Q: What does r²SCAN+rVV10 give for V2SiSe5 (P1)?
A: The net magnetic moment is 2.61 μB per formula unit.

Task: estimate the AM05+U+SOC result for CaMnSb2 (P4/nmm).
Answer: total magnetic moment per formula unit 0.00 μB

Q: What does r²SCAN+rVV10 give for Ru4Co2PtNi (Amm2) (remark: another spin order may be lower)?
A: The total spin moment is 5.83 μB/formula unit.

Task: estimate the r2SCAN meta-GGA result for VAu3 (R-3m) (remark: another spin order may be lower).
Answer: net magnetic moment 3.50 μB/formula unit

Task: estimate the r²SCAN+rVV10 result for ZrSnTe (P4/nmm).
Answer: magnetic moment per formula unit 0.00 μB

Task: estimate the r2SCAN meta-GGA result for LuMoSi (Pnma).
Answer: net moment 0.00 μB per formula unit

Q: What does r2SCAN meta-GGA give for YWO3N (P4_1)?
A: The net moment is 0.00 μB per formula unit.

Q: What does r2SCAN meta-GGA give for Sc4PdIn3 (P4/mmm)?
A: The total magnetic moment is 0.00 μB per formula unit.